Calculated properties

Formula  Space group  Method  Result
Al₂CuCo  Cmmm, orthorhombic  LDA  conventional cell volume 327.6 Å³; number of atoms in the cell 24
ZnRbK₃P₂  R3m, rhombohedral  PET-MAD-S 1.6 (machine-learned potential)  conventional cell volume (hexagonal axes, 21 atoms) 739.0 Å³
NaCs₂As  Cmcm, orthorhombic  r²SCAN+rVV10  volume of the unit cell 654.4 Å³; number of atoms in the cell 16
MgCu₂GeTe₄  I-42m, tetragonal  HSEsol  conventional cell volume 443.5 Å³; number of atoms in the cell 16